compound & symmetry & method & result \\
\hline
PdSe2F & C2221 & r²SCAN & conventional cell volume (Z = 4) 305.0 Å³; volume per atom 19.07 Å³ \\
NbPd2 & Immm, #71 & r²SCAN & conventional cell volume 93.45 Å³; number of atoms in the cell 6; volume per atom 15.57 Å³ \\
TlV3O6(SeO3)2 & P63, #173 & r2SCAN+rVV10 & conventional cell volume 487.1 Å³; number of formula units Z 2; volume per atom 13.53 Å³ \\
KPdF3 & Pm-3m, #221 & PET-MAD-S 1.6 (machine-learned potential) & conventional cell volume 76.37 Å³; number of formula units Z 1; volume per atom 15.27 Å³ \\
ScMg2Pt & Fm-3m, #225 & r²SCAN & conventional cell volume (Z = 4) 282.7 Å³ \\
CaCdSi2O6 & C2/c, #15 & SevenNet-l3i5 (machine-learned potential) & conventional cell volume 509.6 Å³; number of formula units Z 4 \\
In3Se2S2 & C2/m, #12 & HSEsol & conventional cell volume (14 atoms) 323.3 Å³ \\
LaAg2Bi2 & Cmcm, #63 & r²SCAN & conventional cell volume (Z = 4) 527.6 Å³ \\
Rb2Sc2F4Br3Cl & I4mm, #107 & LDA & conventional cell volume 553.2 Å³; number of atoms in the cell 24 \\
Hf2NbO6 & P-3m1, #164 & GGA-PBEsol & conventional cell volume (Z = 1) 93.65 Å³ \\
CaLa2SnO6 & R3 & r²SCAN & conventional cell volume (hexagonal axes) 436.0 Å³; number of formula units Z 3 \\
Mg4Zn4S5Se3 & P3m1, #156 & LDA & conventional cell volume 346.5 Å³; number of formula units Z 1 \\